{"formula": "MnFeAl", "sg": "P4/nmm", "xc": "DFT (LDA)", "N(E) within ~0.2 eV of EF [states/eV per atom]": 1.365, "DOS spin polarization near EF [%]": 41.64, "largest local spin magnetic moment μ_spin [μB]": 1.026}
{"formula": "Sc3TiPd4", "sg": "I4/mmm", "case": "+2% biaxial strain in the (001) plane, other dimensions held", "xc": "DFT-PBEsol", "N(E) within ~0.2 eV of EF [states/eV per atom]": 0.972, "total energy per atom referenced to zero strain [meV per atom]": 10.72, "average of the two in-plane principal stresses (tension taken as positive) [GPa]": 5.151}